First-principles data

Compound & Space group & Functional & Result \\
\hline
SnAuY & P6$_3$mc, no. 186 & HSE06+SOC & intrinsic thermopower at 300 K with a scattering rate proportional to the density of states 61 uV/K; intrinsic thermopower at 600 K with a scattering rate proportional to the density of states 94 uV/K; intrinsic thermopower at 900 K with a scattering rate proportional to the density of states 80 uV/K \\
Cs2VO(P2O7) & Pnma & r2SCAN+U & mean Bader effective charge Q$_B$ of Cs 0.92 e; mean Bader effective charge Q$_B$ of V 2.16 e; mean Bader effective charge Q$_B$ of P 3.86 e; mean Bader effective charge Q$_B$ of O -1.46 e \\